{"formula": "K3Mn2O8", "sg": "R-3m", "xc": "PBEsol+DMFT at 600 K", "relative DMFT spectral weight of the magnetic ions at the poorer gap edge (taken as 0 for no gap or a gap set by a wide band) [%]": 0.0, "electronic heat capacity coefficient by DMFT [mJ/(mol K²)]": 46}
{"formula": "NiNb4C2S4", "sg": "P2/m", "xc": "PBEsol+DMFT at 600 K with a fixed double counting", "relative DMFT spectral weight of the magnetic ions at the poorer gap edge (taken as 0 for no gap or a gap set by a wide band) [%]": 0.0, "electronic heat capacity coefficient by DMFT [mJ/(mol K²)]": 31}
{"formula": "NaCo8S8", "sg": "Fm-3m", "case": "double counting: fixed, kelvin: 600", "xc": "PBEsol+DMFT at 600 K with a fixed double counting", "relative DMFT spectral weight of the magnetic ions at the poorer gap edge (taken as 0 for no gap or a gap set by a wide band) [%]": 0.0, "electronic heat capacity coefficient by DMFT [mJ/(mol K²)]": 54}
{"formula": "TiV2H", "sg": "P4/nmm", "case": "double counting: fixed, kelvin: 600", "xc": "PBEsol+DMFT at 600 K with a fixed double counting", "relative DMFT spectral weight of the magnetic ions at the poorer gap edge (taken as 0 for no gap or a gap set by a wide band) [%]": 0.0, "electronic heat capacity coefficient by DMFT [mJ/(mol K²)]": 15.2}
{"formula": "LiV2O4 spinel", "case": "double counting: following, kelvin: 600", "experiment": "LiV2O4 (spinel, Fd-3m): Sommerfeld coefficient = 399.7 mJ/(mol K²) (approximate, low-temperature heavy-fermion state, specific heat)", "xc": "PBEsol+DMFT at 600 K", "relative DMFT spectral weight of the magnetic ions at the poorer gap edge (taken as 0 for no gap or a gap set by a wide band) [%]": 0.0, "electronic heat capacity coefficient by DMFT [mJ/(mol K²)]": 186.9}
{"formula": "Li3Cu2O4", "sg": "C2/m", "case": "double counting: following, kelvin: 600", "xc": "PBEsol+DMFT at 600 K", "relative DMFT spectral weight of the magnetic ions at the poorer gap edge (taken as 0 for no gap or a gap set by a wide band) [%]": 0.0, "electronic heat capacity coefficient by DMFT [mJ/(mol K²)]": 30.6}
{"formula": "CaNi5", "sg": "P6/mmm", "case": "double counting: fixed, kelvin: 600", "xc": "PBEsol+DMFT at 600 K with a fixed double counting", "relative DMFT spectral weight of the magnetic ions at the poorer gap edge (taken as 0 for no gap or a gap set by a wide band) [%]": 0.0, "electronic heat capacity coefficient by DMFT [mJ/(mol K²)]": 42.6}
{"formula": "NaRh2O4", "sg": "Fd-3m", "case": "double counting: following, kelvin: 600", "xc": "PBEsol+DMFT at 600 K", "relative DMFT spectral weight of the magnetic ions at the poorer gap edge (taken as 0 for no gap or a gap set by a wide band) [%]": 0.0, "electronic heat capacity coefficient by DMFT [mJ/(mol K²)]": 32.2}
{"formula": "hexagonal nickel selenide (NiSe)", "case": "double counting: fixed, kelvin: 600", "xc": "PBEsol+DMFT at 600 K with a fixed double counting", "relative DMFT spectral weight of the magnetic ions at the poorer gap edge (taken as 0 for no gap or a gap set by a wide band) [%]": 0.0, "electronic heat capacity coefficient by DMFT [mJ/(mol K²)]": 5.0}
{"formula": "NbVSe4", "sg": "P2/m", "case": "double counting: fixed, kelvin: 600", "xc": "PBEsol+DMFT at 600 K with a fixed double counting", "relative DMFT spectral weight of the magnetic ions at the poorer gap edge (taken as 0 for no gap or a gap set by a wide band) [%]": 0.0, "electronic heat capacity coefficient by DMFT [mJ/(mol K²)]": 26.4}